Calculated properties

| compound | symmetry | method | remark | result |
|---|---|---|---|---|
| Eu2Co(SO4)2(TeO3)2 | P-1 | r2SCAN | - | cell volume (Z = 1) 292.9 Å³ |
| CuNdO2 | I41/amd | PBE | - | cell volume (Z = 4) 237.8 Å³ |
| BiSF | P6_3mc, no. 186 | SCAN+rVV10 | - | cell volume 127.4 Å³; number of atoms in the cell 6 |
| ScTi5Ru6 | Immm | r2SCAN | - | cell volume (Z = 2) 352.8 Å³ |
| Ti8CuNi2Pt | I4/mmm | HSE06 | - | cell volume (24 atoms) 359.5 Å³ |
| InGeSb | P3m1 | r2SCAN | - | cell volume 78.04 Å³; number of atoms in the cell 3 |
| MoBiO4 | P2_1/c, no. 14 | r2SCAN | - | cell volume 331.4 Å³; number of atoms in the cell 24 |
| silica | Fd-3m, no. 227 | PBEsol+SOC | - | cell volume 411.3 Å³; number of formula units Z 8; volume per atom 17.14 Å³ |
| SnRh2Te | P2_1/m, no. 11 | r2SCAN+rVV10 | - | cell volume (8 atoms) 149.1 Å³ |
| AsPO5 | P2_12_12_1, no. 19 | HSE06 | - | cell volume 315.6 Å³; number of atoms in the cell 28 |
| Ga4AgPd3Ca2 | P-4m2, no. 115 | MACE-MPA-0 (machine-learned potential) | - | cell volume (Z = 1) 197.9 Å³; volume per atom 19.79 Å³ |
| titanium dioxide(B) | - | r2SCAN | - | cell volume (24 atoms) 289.0 Å³ |
| Mn4Y3Ge4 | Immm, no. 71 | PET-OMat-S (machine-learned potential) | - | cell volume 399.6 Å³; number of atoms in the cell 22; volume per atom 18.16 Å³ |
| 2H-tungsten ditelluride | - | r2SCAN+rVV10 | - | cell volume (6 atoms) 154.2 Å³ |
| MgCuO2 | I4mm | r2SCAN+D3(BJ) | doubtful | cell volume (8 atoms) 102.6 Å³; volume per atom 12.82 Å³ |
| LuHS | P-6m2 | r2SCAN+D4 | - | cell volume (3 atoms) 41.52 Å³ |
| TlH2N | P2_1/m, no. 11 | r2SCAN+rVV10 | - | cell volume 105.8 Å³; number of atoms in the cell 8; volume per atom 13.22 Å³ |
| Mg5ZnSe6 | Cm | PBEsol | - | cell volume 612.1 Å³; number of formula units Z 2 |
| wurtzite gallium phosphide | P6_3mc, no. 186 | PBE | - | cell volume (4 atoms) 83.44 Å³ |
| BiIn6Ba2Sb | Amm2, no. 38 | HSE06 | - | cell volume 654.8 Å³; number of atoms in the cell 20 |
| InCo2Nd | Pmma, no. 51 | r2SCAN | - | cell volume (8 atoms) 154.8 Å³ |
| CoAg4Cu3 | P3m1 | PBEsol | - | cell volume 112.6 Å³; number of atoms in the cell 8; volume per atom 14.08 Å³ |
| Al2Ag2TeSe3 | C2, no. 5 | PBEsol | - | cell volume 407.1 Å³; number of formula units Z 2 |
| VW2Nb2Ta | Cmmm, no. 65 | r2SCAN+SOC | - | cell volume (12 atoms) 197.4 Å³; volume per atom 16.45 Å³ |
| NiMgZn2 | P4/mmm | PET-OMat-S (machine-learned potential) | - | cell volume (Z = 1) 58.35 Å³ |
| rubidium auride | Cmcm, no. 63 | PBE | - | cell volume (8 atoms) 302.9 Å³; volume per atom 37.86 Å³ |
| TiHf2Sc3C4 | P-3m1, no. 164 | LDA | - | cell volume (Z = 4) 567.2 Å³ |
| PbSnSi2 | P3m1, no. 156 | PET-OMAD-S (machine-learned potential) | - | cell volume (4 atoms) 112.6 Å³ |
| V2CuSe4 | Fd-3m, no. 227 | r2SCAN | - | cell volume (Z = 8) 1124 Å³; volume per atom 20.08 Å³ |
| Nb6B3C | Amm2, no. 38 | PET-OMAD-S (machine-learned potential) | - | cell volume 244.1 Å³; number of formula units Z 2 |
| AlNi8Gd2Ge | Immm, no. 71 | PBEsol | - | cell volume 328.2 Å³; number of formula units Z 2; volume per atom 13.68 Å³ |
| TiGeTe6 | C2/m, no. 12 | r2SCAN+rVV10 | - | cell volume 968.3 Å³; number of atoms in the cell 32 |